Calculated properties

tephroite (manganese orthosilicate) by SCAN (remark: in its own antiferromagnetic order) → magnetic moment 0.00 μB/atom
MnFe$_{2}$Rh (space group I$\bar{4}$m2) by r²SCAN → magnetic moment 0.56 μB/atom
iron distannide (FeSn$_{2}$) (space group Fddd) by r²SCAN → magnetic moment 0.77 μB/atom
BaTiMnSb2O (space group Pmmm) by HSE (remark: doubtful: the cells may be in different spin or electronic states, so their differences needn't come from the stated change) → magnetic moment 0.53 μB/atom
Ta$_{3}$O$_{4}$N (space group P$\bar{1}$) by r²SCAN → magnetic moment 0.00 μB/atom
gadolinium scandate (GdScO$_{3}$) (space group Pnma) by HSE (remark: in its own antiferromagnetic order) → magnetic moment 0.00 μB/atom
Zr$_{5}$Co$_{6}$Zn (space group Immm) by r²SCAN → magnetic moment 0.37 μB/atom
AlGeSe3 (space group R-3) by r2SCAN+rVV10 → magnetic moment 0.00 μB/atom
Ti$_{2}$NbZn$_{3}$ (space group P4/mmm) by r²SCAN → magnetic moment 0.00 μB/atom
NaCuMnTe$_{2}$ (space group P3m1) by SCAN → magnetic moment 1.00 μB/atom
Fe$_{13}$In$_{3}$ (space group Amm2) by BEEF-vdW → magnetic moment 2.00 μB/atom
(001) CoNi$_{2}$ surface (space group I4$_{1}$/amd), 20.7 Å thick layer by BEEF-vdW → magnetic moment 1.01 μB/atom
NiGaP (space group F-43m), on the lattice of NiAlP by MS2 → magnetic moment 0.00 μB/atom
Ruddlesden–Popper Sr3V2O7 (space group I4/mmm), +1.2% uniaxial strain along [100] by GGA-PBEsol → magnetic moment 0.01 μB/atom
Cd$_{3}$GaO$_{4}$ (space group I$\bar{4}$2m) by r²SCAN → magnetic moment 0.00 μB/atom
YNi$_{4}$As$_{2}$ (space group P4$_{2}$/mnm) by r²SCAN → magnetic moment 0.00 μB/atom